Q: What does DFT-r2SCAN give for ZnMn₆GeN₂ (P4/mmm)?
A: The net moment is 0.13 μB/formula unit.

Task: estimate the DFT-PBEsol result for Pd₅Co₃ (P4/mmm).
Answer: net moment 7.42 μB/formula unit

Task: estimate the DFT-r2SCAN result for PbAl₂As₂S (R3m).
Answer: net moment 0.00 μB/formula unit

Task: estimate the LDA+U result for CaMnO3 (Cmcm) (remark: other calculations of this phase find no net moment).
Answer: net moment 3.0 μB/formula unit

Task: estimate the r²SCAN+rVV10 result for Bi₄Pt₃Te₂ (P31m).
Answer: net moment 0.00 μB/formula unit

Task: estimate the DFT-r2SCAN result for Al₂AuLi (Fm3̄m).
Answer: net moment 0.00 μB/formula unit

Q: What does r²SCAN+rVV10 give for NpOBr (R-3m)?
A: The net moment is 0.00 μB/formula unit.

Q: What does r²SCAN+rVV10 give for Ca5P8 (C2/m)?
A: The net moment is 0.00 μB/formula unit.

Q: What does r²SCAN+U give for AgPb2PuO6 (R3)?
A: The net moment is 0.00 μB/formula unit.

Task: estimate the vdW-DF-C09 result for CrSb₃SeS₇ (R3m) (remark: another spin order may be lower).
Answer: net moment 1.67 μB/formula unit

Q: What does r²SCAN+rVV10 give for TcFr₂Cl₆ (Fm3̄m)?
A: The net moment is 0.00 μB/formula unit.

Task: estimate the DFT-r2SCAN result for RhBaSiH (P4/nmm).
Answer: net moment 0.00 μB/formula unit